Simulation summary

According to WC, ordered Ba₀.₅Ca₀.₅ZrO₃ (space group Amm2) (remark: doubtful) has a directional harmonic mean hole mass ⟨1/m_h*⟩⁻¹ of 1.721 m₀.
According to r2SCAN+rVV10, TiN (100)/Pt (100) has a work per unit area to separate the interface into two free surfaces of 3.08 J/m^2, a minimum distance across the interface d_min of 2.35 Å and a contact potential difference (CPD) of -3.05 eV.